Calculated properties

CaAu<sub>6</sub>In (Amm2, #38) by DFT (r2SCAN) → Bader volume averaged over Ca sites 12.0 Å3, Bader volume averaged over Au sites 20.9 Å3, Bader volume averaged over In sites 17.0 Å3
Ca4SnBiH (Cmcm) by r2SCAN+rVV10 → Bader volume averaged over Ca sites 15.9 Å3, Bader volume averaged over Sn sites 57.8 Å3, Bader volume averaged over Bi sites 56.3 Å3, Bader volume averaged over H sites 12.9 Å3
C<sub>9</sub>H<sub>10</sub>O<sub>4</sub> (P-1, #2) by r2SCAN+rVV10 → Bader volume averaged over C sites 9.0 Å3, Bader volume averaged over H sites 5.6 Å3, Bader volume averaged over O sites 14.6 Å3
Rb<sub>2</sub>NaNiBr<sub>6</sub> (R-3m, #166) by r2SCAN+U+rVV10 → Bader volume averaged over Rb sites 29.4 Å3, Bader volume averaged over Na sites 8.6 Å3, Bader volume averaged over Ni sites 10.5 Å3, Bader volume averaged over Br sites 36.8 Å3
Zr<sub>3</sub>Pd (Cmcm, #63) by DFT (r2SCAN) → Bader volume averaged over Zr sites 20.0 Å3, Bader volume averaged over Pd sites 24.6 Å3
La<sub>6</sub>P<sub>3</sub>SeS<sub>2</sub> (C2/m, #12) by r2SCAN+rVV10 → Bader volume averaged over La sites 22.6 Å3, Bader volume averaged over P sites 31.8 Å3, Bader volume averaged over Se sites 32.6 Å3, Bader volume averaged over S sites 29.9 Å3
LaRhSi (Pnma, #62) by DFT (r2SCAN) → Bader volume averaged over La sites 20.4 Å3, Bader volume averaged over Rh sites 20.7 Å3, Bader volume averaged over Si sites 17.4 Å3
BaWF6 (C2/m) by r2SCAN+U → Bader volume averaged over Ba sites 24.7 Å3, Bader volume averaged over W sites 11.3 Å3, Bader volume averaged over F sites 14.7 Å3
AgGa<sub>4</sub>Al<sub>5</sub> (C2/m, #12) by DFT (r2SCAN) → Bader volume averaged over Ag sites 19.7 Å3, Bader volume averaged over Ga sites 19.1 Å3, Bader volume averaged over Al sites 13.8 Å3
Ti2NbMn2 (Cmcm) by DFT (r2SCAN) → Bader volume averaged over Ti sites 11.2 Å3, Bader volume averaged over Nb sites 16.3 Å3, Bader volume averaged over Mn sites 16.3 Å3
Sr<sub>3</sub>Ag<sub>4</sub>In<sub>7</sub> (C2/m, #12) by DFT (r2SCAN) → Bader volume averaged over Sr sites 20.3 Å3, Bader volume averaged over Ag sites 26.2 Å3, Bader volume averaged over In sites 27.2 Å3
Sr4Pd4Si (P42/n) by DFT (r2SCAN) → Bader volume averaged over Sr sites 21.8 Å3, Bader volume averaged over Pd sites 34.1 Å3, Bader volume averaged over Si sites 16.8 Å3
CaRhIn (Pnma, #62) by DFT (r2SCAN) → Bader volume averaged over Ca sites 14.1 Å3, Bader volume averaged over Rh sites 28.0 Å3, Bader volume averaged over In sites 23.3 Å3
Mg2CdSb2 (P3m1) by r2SCAN+rVV10 → Bader volume averaged over Mg sites 7.5 Å3, Bader volume averaged over Cd sites 24.6 Å3, Bader volume averaged over Sb sites 45.4 Å3
Ca<sub>2</sub>Pt<sub>2</sub>Si (Fdd2, #43) by DFT (r2SCAN) → Bader volume averaged over Ca sites 14.0 Å3, Bader volume averaged over Pt sites 29.1 Å3, Bader volume averaged over Si sites 18.6 Å3
PdPt<sub>4</sub>Se<sub>8</sub> (R-3m, #166) by DFT (r2SCAN) → Bader volume averaged over Pd sites 18.6 Å3, Bader volume averaged over Pt sites 17.9 Å3, Bader volume averaged over Se sites 25.3 Å3
Hf<sub>5</sub>TiN<sub>5</sub> (C2/m, #12) by DFT (r2SCAN) → Bader volume averaged over Hf sites 13.3 Å3, Bader volume averaged over Ti sites 8.6 Å3, Bader volume averaged over N sites 12.0 Å3
Ti<sub>2</sub>S (Pnnm, #58) by DFT (r2SCAN) → Bader volume averaged over Ti sites 12.4 Å3, Bader volume averaged over S sites 18.9 Å3
henmilite (Ca<sub>2</sub>Cu[B(OH)<sub>4</sub>]<sub>2</sub>(OH)<sub>4</sub>) by r2SCAN+U → Bader volume averaged over Ca sites 11.7 Å3, Bader volume averaged over Cu sites 11.3 Å3, Bader volume averaged over H sites 2.2 Å3, Bader volume averaged over B sites 1.2 Å3, Bader volume averaged over O sites 15.0 Å3
VCr<sub>2</sub>Ga (P4<sub>2</sub>/mmc, #131) by DFT (r2SCAN) → Bader volume averaged over V sites 12.0 Å3, Bader volume averaged over Cr sites 12.8 Å3, Bader volume averaged over Ga sites 16.5 Å3
RbLaGe(CN<sub>2</sub>)<sub>4</sub> (I-4, #82) by DFT (r2SCAN) → Bader volume averaged over Rb sites 29.2 Å3, Bader volume averaged over La sites 18.6 Å3, Bader volume averaged over Ge sites 9.0 Å3, Bader volume averaged over C sites 7.3 Å3, Bader volume averaged over N sites 19.3 Å3
CHCl3 (Pnma) by r2SCAN+rVV10 → Bader volume averaged over C sites 7.2 Å3, Bader volume averaged over H sites 5.0 Å3, Bader volume averaged over Cl sites 28.1 Å3
TiPdPt (Pnma, #62) by DFT (r2SCAN) → Bader volume averaged over Ti sites 9.3 Å3, Bader volume averaged over Pd sites 16.7 Å3, Bader volume averaged over Pt sites 19.6 Å3
Fe<sub>2</sub>Ni<sub>8</sub>Si (C2/m, #12) by DFT (r2SCAN) → Bader volume averaged over Fe sites 10.2 Å3, Bader volume averaged over Ni sites 10.8 Å3, Bader volume averaged over Si sites 11.2 Å3
Mg<sub>2</sub>PdZn (Cmcm, #63) by DFT (r2SCAN) → Bader volume averaged over Mg sites 6.6 Å3, Bader volume averaged over Pd sites 34.2 Å3, Bader volume averaged over Zn sites 20.6 Å3
K2CAsPO7 (P21/m) by DFT (r2SCAN) → Bader volume averaged over K sites 19.9 Å3, Bader volume averaged over C sites 3.5 Å3, Bader volume averaged over As sites 17.2 Å3, Bader volume averaged over P sites 3.0 Å3, Bader volume averaged over O sites 17.0 Å3
Ti<sub>6</sub>Bi<sub>2</sub>N (P-3m1, #164) by DFT (r2SCAN) → Bader volume averaged over Ti sites 13.1 Å3, Bader volume averaged over Bi sites 30.3 Å3, Bader volume averaged over N sites 11.5 Å3
SrPtGa (Pnma, #62) by DFT (r2SCAN) → Bader volume averaged over Sr sites 18.1 Å3, Bader volume averaged over Pt sites 29.4 Å3, Bader volume averaged over Ga sites 18.1 Å3
Hf<sub>2</sub>NbAl (P4/mmm, #123) by DFT (r2SCAN) → Bader volume averaged over Hf sites 17.7 Å3, Bader volume averaged over Nb sites 21.9 Å3, Bader volume averaged over Al sites 20.0 Å3
Zr<sub>4</sub>C<sub>2</sub>Te (R-3m, #166) by DFT (r2SCAN) → Bader volume averaged over Zr sites 16.5 Å3, Bader volume averaged over C sites 15.7 Å3, Bader volume averaged over Te sites 28.3 Å3
C<sub>19</sub>H<sub>14</sub>O<sub>2</sub> (P-1, #2) by r2SCAN+rVV10 → Bader volume averaged over C sites 10.6 Å3, Bader volume averaged over H sites 6.2 Å3, Bader volume averaged over O sites 14.7 Å3
BaSr<sub>3</sub>Ni (Pm-3m, #221) by DFT (r2SCAN) → Bader volume averaged over Ba sites 55.3 Å3, Bader volume averaged over Sr sites 34.1 Å3, Bader volume averaged over Ni sites 65.5 Å3